First-principles data

La₃Mg₄Ir₄ [Immm, #71]; r2SCAN meta-GGA; single-crystal elastic constant C44 27.3 GPa; single-crystal elastic constant C55 22.4 GPa; single-crystal elastic constant C66 47.4 GPa
Ba2FeV2O9 [P21/m]; r²SCAN+U; single-crystal elastic constant C11 61.9 GPa; single-crystal elastic constant C12 50.3 GPa; single-crystal elastic constant C13 23.5 GPa; single-crystal elastic constant C22 118 GPa; single-crystal elastic constant C23 48.8 GPa; single-crystal elastic constant C33 125 GPa
La₂NiPdCu [P2₁/m, #11]; r2SCAN meta-GGA; single-crystal elastic constant C46 0.3 GPa
Nd4MgRu [F-43m]; r2SCAN meta-GGA; single-crystal elastic constant C11 78.6 GPa; single-crystal elastic constant C12 36.1 GPa; single-crystal elastic constant C44 21.1 GPa
Y₂WCoSi₂C [Cm, #8]; r2SCAN meta-GGA; single-crystal elastic constant C46 2.0 GPa
Be₂PN₃ [Cmc2₁, #36]; r2SCAN meta-GGA; single-crystal elastic constant C44 180 GPa; single-crystal elastic constant C55 165 GPa; single-crystal elastic constant C66 189 GPa
CsHSO₄ [P2₁/m, #11]; r2SCAN meta-GGA; single-crystal elastic constant C46 -5.7 GPa
CrZn₅ [Cmmm, #65]; r2SCAN meta-GGA; single-crystal elastic constant C44 50.6 GPa; single-crystal elastic constant C55 53.8 GPa; single-crystal elastic constant C66 57.9 GPa